With SCAN+rVV10, we obtain for a (0 1 0)-oriented BaPdO$_{3}$ surface [C2/m] (11.3 Å thin film) a VBM depth below vacuum of 5.0 eV.
Calculations on a (1 0 $\bar{2}$)-oriented NdTa$_{3}$O$_{9}$ surface [P2$_{1}$/m] with r2SCAN (remark: 4f levels left out) yield a VBM depth below vacuum of 7.0 eV.
Calculations on a (1 0 1)-oriented K$_{4}$SnO$_{4}$ surface [P$\bar{1}$] (K-terminated, with K and O beneath, from the bulk band edges) with HSE06 yield a VBM depth below vacuum of 4.3 eV.
Calculations on a (0 1 0)-oriented LuMoO$_{4}$Cl surface [P$\bar{1}$] (11.9 Å thin film) with r2SCAN+SOC yield a VBM depth below vacuum of 8.3 eV.